Simulation summary

crystal	functional	V spin magnetic moment ms [Bohr magnetons]
A15 vanadium-gallium	rVV10	0.00